First-principles data

Q: What does isotropic Eliashberg theory in r2SCAN give for Dy₂Ir₃Al (R3̄m, #166)?
A: The superconducting temperature by isotropic Eliashberg theory is 0.1 K.

Q: What does isotropic Eliashberg theory in r2SCAN give for strontium digermanide (I4₁/amd, #141) (spin-orbit: if heavy)?
A: The superconducting temperature by isotropic Eliashberg theory is 6.6 K.

Task: estimate the isotropic Eliashberg theory in r2SCAN result for AlTi₂Nb₂N₅ (I4/mmm, #139) (spin-orbit: if heavy).
Answer: superconducting temperature by isotropic Eliashberg theory 16.7 K

Q: What does isotropic Eliashberg theory in r2SCAN give for Mo3Al2Ge4 (C222)?
A: The superconducting temperature by isotropic Eliashberg theory is 0.6 K.